Computed values

When La₃Ni₃Sb₄ in I-43d, #220 is calculated with a learned potential, quasi-harmonic to first order, at constant pressure, on a structure that the potential relaxed and DFT didn't, the heat capacity at constant pressure at 300 K by a learned potential is 247 J/(mol K). We ran a learned potential, quasi-harmonic to first order, at constant pressure, on a structure that the potential relaxed and DFT didn't on LuPdAs in Pnma, #62 and found that its heat capacity at constant pressure at 300 K by a learned potential is 73.8 J/(mol K). We ran PET-OMAD, quasi-harmonic to first order, at constant pressure (on a structure that the potential relaxed and DFT didn't) on CaPdAs in P-62m, #189 and found that its heat capacity at constant pressure at 300 K by a learned potential is 73.5 J/(mol K). We ran PET-OMat, quasi-harmonic to first order, at constant pressure (on a structure that the potential relaxed and DFT didn't) on Li₄Ni₃Zn₃ in R3m, #160 and found that its heat capacity at constant pressure at 300 K by a learned potential is 229 J/(mol K). When Tm₂Hg₄Zn₃ in C2/m, #12 is calculated with a learned potential, quasi-harmonic to first order, at constant pressure, on a structure that the potential relaxed and DFT didn't, the heat capacity at constant pressure at 300 K by a learned potential is 227.7 J/(mol K). When MgNi₃B in Pm-3m, #221 is calculated with PET-OMat, quasi-harmonic to first order, at constant pressure (on a structure that the potential relaxed and DFT didn't), the heat capacity at constant pressure at 300 K by a learned potential is 106.0 J/(mol K). We ran a learned potential, quasi-harmonic to first order, at constant pressure, on a structure that the potential relaxed and DFT didn't on NiAlSi₂ in P3m1, #156 and found that its heat capacity at constant pressure at 300 K by a learned potential is 86.0 J/(mol K). We ran a learned potential, quasi-harmonic to first order, at constant pressure, on a structure that the potential relaxed and DFT didn't on Mg3Rh5Si2 in P4/mbm and found that its heat capacity at constant pressure at 300 K by a learned potential is 228 J/(mol K). We ran a learned potential, quasi-harmonic to first order, at constant pressure, on a structure that the potential relaxed and DFT didn't on HoPd₂Ge in Pnma, #62 and found that its heat capacity at constant pressure at 300 K by a learned potential is 98.0 J/(mol K). We ran PET-OMat, quasi-harmonic to first order, at constant pressure (on a structure that the potential relaxed and DFT didn't) on Na3NdBi2 in P-3m1 and found that its heat capacity at constant pressure at 300 K by a learned potential is 155.4 J/(mol K). When Na3TmHg2Pb2 in R3m is calculated with a learned potential, quasi-harmonic to first order, at constant pressure, on a structure that the potential relaxed and DFT didn't, the heat capacity at constant pressure at 300 K by a learned potential is 204.8 J/(mol K). We ran PET-OMat, quasi-harmonic to first order, at constant pressure (on a structure that the potential relaxed and DFT didn't) on PaHfTc₂ in Fm-3m, #225 and found that its heat capacity at constant pressure at 300 K by a learned potential is 97.6 J/(mol K). We ran PET-OMat, quasi-harmonic to first order, at constant pressure (on a structure that the potential relaxed and DFT didn't) on Dy₂NiAs₂ in P6₃/mmc, #194 and found that its heat capacity at constant pressure at 300 K by a learned potential is 121.0 J/(mol K). When ReSbO₆ in Ima2, #46 is calculated with PET-OMAD, quasi-harmonic to first order, at constant pressure (on a structure that the potential relaxed and DFT didn't), the heat capacity at constant pressure at 300 K by a learned potential is 145.6 J/(mol K). When tantalum nitride (TaN) in P-62m, #189 is calculated with a learned potential, quasi-harmonic to first order, at constant pressure, on a structure that the potential relaxed and DFT didn't, the heat capacity at constant pressure at 300 K by a learned potential is 36.0 J/(mol K). Experimentally, it has a heat capacity of 41 J/(mol K) (ε, hexagonal). When RbKPtC₂ in P2₁/m, #11 is calculated with a learned potential, quasi-harmonic to first order, at constant pressure, on a structure that the potential relaxed and DFT didn't, the heat capacity at constant pressure at 300 K by a learned potential is 105.5 J/(mol K). When La₂Yb₂Sb₃ in I2₁3, #199 is calculated with a learned potential, quasi-harmonic to first order, at constant pressure, on a structure that the potential relaxed and DFT didn't, the heat capacity at constant pressure at 300 K by a learned potential is 175.0 J/(mol K). We ran a learned potential, quasi-harmonic to first order, at constant pressure, on a structure that the potential relaxed and DFT didn't on NaCuSe in P4/nmm, #129 and found that its heat capacity at constant pressure at 300 K by a learned potential is 75.9 J/(mol K). When Cs₂Mo₃Sb₃ in P-6m2, #187 is calculated with a learned potential, quasi-harmonic to first order, at constant pressure, on a structure that the potential relaxed and DFT didn't, the heat capacity at constant pressure at 300 K by a learned potential is 196.0 J/(mol K). We ran a learned potential, quasi-harmonic to first order, at constant pressure, on a structure that the potential relaxed and DFT didn't on Li2CoO3 in Fddd and found that its heat capacity at constant pressure at 300 K by a learned potential is 111.0 J/(mol K). When Lu₂NiBeB₈ in Amm2, #38 is calculated with PET-OMat, quasi-harmonic to first order, at constant pressure, on a structure that the potential relaxed and DFT didn't, the heat capacity at constant pressure at 300 K by a learned potential is 199 J/(mol K). When calcium fluoride (CaF₂) in P-62m, #189 is calculated with PET-OMAD, quasi-harmonic to first order, at constant pressure (on a structure that the potential relaxed and DFT didn't), the heat capacity at constant pressure at 300 K by a learned potential is 71.4 J/(mol K). When CaF2 (Fm-3m) is measured, the heat capacity is 64.8 J/(mol K) (273 K). When Pd₁₆S₇ in I-43m, #217 is calculated with a learned potential, quasi-harmonic to first order, at constant pressure, on a structure that the potential relaxed and DFT didn't, the heat capacity at constant pressure at 300 K by a learned potential is 536 J/(mol K). We ran a learned potential, quasi-harmonic to first order, at constant pressure, on a structure that the potential relaxed and DFT didn't on Zr₅Bi₃As in P6₃/mcm, #193 and found that its heat capacity at constant pressure at 300 K by a learned potential is 219.6 J/(mol K). We ran a learned potential, quasi-harmonic to first order, at constant pressure, on a structure that the potential relaxed and DFT didn't on Na₇Pt₃ in P6₃mc, #186 and found that its heat capacity at constant pressure at 300 K by a learned potential is 246 J/(mol K). We ran a learned potential, quasi-harmonic to first order, at constant pressure, on a structure that the potential relaxed and DFT didn't on NbNi4Ga4 in P63/mmc and found that its heat capacity at constant pressure at 300 K by a learned potential is 214.2 J/(mol K). When RbK3Pd2C4 in P3m1 is calculated with a learned potential, quasi-harmonic to first order, at constant pressure, on a structure that the potential relaxed and DFT didn't, the heat capacity at constant pressure at 300 K by a learned potential is 215 J/(mol K). We ran a learned potential, quasi-harmonic to first order, at constant pressure, on a structure that the potential relaxed and DFT didn't on LuCrC2 in Pnma and found that its heat capacity at constant pressure at 300 K by a learned potential is 76.4 J/(mol K). We ran a learned potential, quasi-harmonic to first order, at constant pressure, on a structure that the potential relaxed and DFT didn't on CaLaON in F-43m, #216 and found that its heat capacity at constant pressure at 300 K by a learned potential is 88.4 J/(mol K). We ran PET-MAD, quasi-harmonic to first order, at constant pressure (on a structure that the potential relaxed and DFT didn't) on LuTh2H6 in I4/mmm and found that its heat capacity at constant pressure at 300 K by a learned potential is 108.0 J/(mol K). When VPdAu in Pnma, #62 is calculated with a learned potential, quasi-harmonic to first order, at constant pressure, on a structure that the potential relaxed and DFT didn't, the heat capacity at constant pressure at 300 K by a learned potential is 72.6 J/(mol K). When Pd₂In₃Pb in Pmma, #51 is calculated with a learned potential, quasi-harmonic to first order, at constant pressure, on a structure that the potential relaxed and DFT didn't, the heat capacity at constant pressure at 300 K by a learned potential is 150.0 J/(mol K).